Calculated properties

We ran DFT (r2SCAN) on Rh2TlP2 (I4/mmm, no. 139) (element: Rh) and found that its mean screening shift of Rh 3d5/2 is 0.27 eV.